Simulation summary

compound & space group & theory & remark & result \\
\hline
amorphous Sb17Ge13Te59Se11 & - & r2SCAN with HSE06's shift & a learned potential made the glass; this method failed a lab check: Tauc gap, between like materials & calculated Tauc gap 0.701 eV \\
Nb2CuTe4 & #12 & r2SCAN & - & absorption of a small sphere in water (400 to 700 nm) 11 μm²/μm³; absorption of a small sphere in water (700 to 1350 nm) 6.2 μm²/μm³ \\
La8As3P4 & #12 & r2SCAN+rVV10 & - & formation energy -1.7 eV/atom \\
C32H24N2O8Rh2 & #12 & HSE06 & - & calculated least direct gap 2.88 eV; calculated band gap with spin-orbit coupling 2.82 eV \\